First-principles data

Compound; Space group; Case; Method; Mean lattice thermal conductivity at 300 K by the Boltzmann equation in r2SCAN, with one element's mass changed [W/(m K)]; Lattice thermal conductivity in its best direction at 300 K by the Boltzmann equation in r2SCAN, with one element's mass changed [W/(m K)]; Lattice thermal conductivity in its worst direction at 300 K by the Boltzmann equation in r2SCAN, with one element's mass changed [W/(m K)]; Ratio of the best direction's lattice thermal conductivity to the worst's at 300 K by the Boltzmann equation in r2SCAN, with one element's mass changed; Mean lattice thermal conductivity with one isotope of each element at 300 K by the Boltzmann equation in r2SCAN, with one element's mass changed [W/(m K)]; Mean width of the phonons, as a share of their frequency, at 300 K by the Boltzmann equation in r2SCAN, with one element's mass changed [%]
rhombohedral MgBeTeS; R3m, No. 160; temperature: 300, mass of: S, mass: 127.6; Boltzmann equation in r²SCAN+rVV10, with S's mass set to 127.6; 30.37; 34.31; 22.49; 1.53; 34.55; 0.44